Computed values

Ni2BC [P-1] was studied in r²SCAN (remark: doubtful), where its energy relative to the Amm2 order equals -4.779 meV/atom.